First-principles data

SnGaMn4 (Cmmm) by PBEsol+DMFT => Sommerfeld coefficient 25.062 mJ/(mol K²)
CoCu4In (F-43m) by PBEsol+DMFT => Sommerfeld coefficient 43.716 mJ/(mol K²)
VSeCl (C2/m), at the lattice parameters of VSCl by PBEsol+DMFT => Sommerfeld coefficient 13.641 mJ/(mol K²)
NiHfSr2O6 (P4/mmm), ε_biax = -2.25% in the (110) plane by PBEsol+DMFT => Sommerfeld coefficient 3.61 mJ/(mol K²)